Simulation summary

Calculations on Gd5Mg3 (P4/mmm) with r²SCAN yield a total spin moment of 40.21 μB/formula unit.
Calculations on FNaO4PY (C2/m) with r²SCAN yield a net magnetic moment of 0.00 μB/formula unit.
With PBEsol+SOC, we obtain for IrO6RhSr (P312) a magnetic moment of 0.12 μB per formula unit.
With r²SCAN, we obtain for hexagonal Mn3Sn (P63/mmc) a net magnetic moment of 0.00 μB/formula unit.
With r²SCAN, we obtain for AlC4NSi4 (Pmc21) a net moment of 0.00 μB/formula unit.
Calculations on K4Sb2Zn (R-3m) with GGA-PBE yield a total moment μ_tot of 0.00 μB per formula unit.
Calculations on GeNaO5Ta (C2/c) with r²SCAN yield a magnetic moment of 0.00 μB per formula unit.
With r2SCAN+U+rVV10, we obtain for MnI2·2H2O (C2/m) a net magnetic moment of 0.00 μB per formula unit.
Calculations on BNi8Si4Th (I4/mcm) with r²SCAN yield a total moment μ_tot of 0.00 μB per formula unit.
Calculations on rhombohedral O3PbZr (R3c) with r2SCAN+rVV10 yield a net moment of 0.00 μB/formula unit.
Calculations on AgCs3 (P-62m) with r²SCAN (remark: the magnetic order is undecided) yield a net magnetic moment per f.u. of 0.3 μB.
Calculations on ITe2 (P4/nmm) with r2SCAN+rVV10 yield a magnetic moment per formula unit of 0.00 μB.
Calculations on AlMn2Sb (P21) with DFT-LDA (remark: another spin order may be lower) yield a total magnetic moment of 4.47 μB/formula unit.
Calculations on Ca3In2Mg (Cmmm) with r²SCAN yield a net magnetic moment of 0.00 μB/formula unit.
With r2SCAN+U, we obtain for Cu3O4V (R3c) a magnetic moment of 0.00 μB/formula unit.
Calculations on Os2TaTi (Pmma) with GGA-PBE yield a total magnetic moment of 0.00 μB/formula unit.
With r²SCAN, we obtain for AlGa2Mn5 (I4/mmm) a total spin moment per formula unit of 0.00 μB.
Calculations on B2SSe (P21/m) with HSE yield a total magnetic moment per formula unit of 0.00 μB.
With r²SCAN, we obtain for CaHf2N3 (C2/m) a total spin moment of 0.00 μB per formula unit.
Calculations on FeHf9Mn4 (P63/mmc) with GGA-PBE yield a magnetic moment of 0.21 μB/formula unit.
With r²SCAN, we obtain for AlB2-type B2Cr a total spin moment per formula unit of 0.00 μB.
With r²SCAN, we obtain for Al12Li4Mg12Zr (I-43m) a magnetic moment of 0.00 μB per formula unit.
Calculations on CrF6Pt (P-31c) with GGA-PBEsol (remark: another spin order may be lower) yield a total spin moment of 4.0 μB per formula unit.
With r2SCAN+rVV10, we obtain for K4Se4Sn (P-43n) a net moment of 0.00 μB/formula unit.